Simulation summary

According to r2SCAN+U, LiMoO<sub>2</sub> (I4<sub>1</sub>/amd) has a magnetic moment of 0.00 μB/formula unit.
According to DFT (r2SCAN), GdY<sub>3</sub>S<sub>6</sub> (P2<sub>1</sub>/m) has a net moment per formula unit of 7.0 μB.
According to DFT (r2SCAN), La16OsO16Se3S8 (Cm) (remark: the magnetic order is undecided) has a total magnetic moment of 2.00 μB per formula unit.
At the DFT (r2SCAN) level, Fe5GaAl4 (P4/mmm) shows a magnetic moment per formula unit of 0.00 μB.
At the hybrid DFT (HSE06) level, K2H4FeS2O10 (P-1) (remark: other calculations of this phase find no net moment) shows a magnetic moment of 4.00 μB/formula unit.
According to DFT-PBE, NbSe2Br2 (P-1) has a total magnetic moment of 0.00 μB per formula unit.
According to mBEEF, HoB12 (Fm-3m) (remark: other calculations of this phase find no net moment) has a net magnetic moment of 3.82 μB per formula unit.
According to MS2, Ba<sub>2</sub>LaFeO<sub>6</sub> (Fm-3m) (remark: not the ground state) has a magnetic moment per formula unit of 3.0 μB.